Computed values

According to hybrid DFT (HSE06), Ba2P6O17 [P21] has a calculated lowest direct bandgap of 7.44 eV and a bandgap calculated with spin–orbit coupling (SOC) of 7.44 eV.
According to DFT (r2SCAN), orthorhombic Au2BPd8 [No. 44] has an average Bader charge of Pd of 0.00 e, an average Bader charge of Au of -0.19 e and an average Bader charge of B of 0.40 e.
At the r2SCAN with HSE06 band edges level, interstitial H in Rb2NaAl6F21 [C2] (in the growth that favours it most) (remark: By its imaginary polar vibration the perfect crystal would distort at 0 K, and these numbers are for the undistorted form) shows an energy of formation for net charge +1 with the electron chemical potential at the VBM of -3.50 eV, an energy of formation for net charge 0 with the electron chemical potential at the VBM of 3.35 eV and an energy of formation for net charge -1 with the electron chemical potential at the VBM of 10.27 eV.
According to DFT (r2SCAN), Ti2Ga deposited on GaP(001) has an interfacial energy per unit area (γ_int) of 0.04 J/m^2.
At the DFT (r2SCAN) level, tetragonal AgSc3Zn2 [No. 123] shows an ε_2 at 0.5 eV excluding the intraband (Drude) term of 45, an ε_2 at 0.75 eV excluding the intraband (Drude) term of 28, an ε_2 at 1 eV excluding the intraband (Drude) term of 17, an ε_2 at 1.25 eV excluding the intraband (Drude) term of 15, an ε_2 at 1.5 eV excluding the intraband (Drude) term of 16 and an ε_2 at 2 eV excluding the intraband (Drude) term of 14.
At the DFT (r2SCAN) level, orthorhombic Nb4Si5V2 [No. 72] shows an rms vibrational amplitude of niobium along a single axis at T = 298 K of 0.057 Å, an rms vibrational amplitude of vanadium along a single axis at T = 298 K of 0.058 Å and an rms vibrational amplitude of silicon along a single axis at T = 298 K of 0.065 Å.
At the DFT (r2SCAN) level, hexagonal AlAuNiZr [No. 186] shows a magnetization M of 0.06 μ_B/atom.
At the DFT (r2SCAN) level, BaGa2B2O7 [Cmcm] shows an axial thermal expansivity (1/a)(da/dT) at 300 K of 6.5 10⁻⁶/K, an α_b (300 K) of 1.6 10⁻⁶/K and a c-axis CTE at 300 K of 12.2 10⁻⁶/K.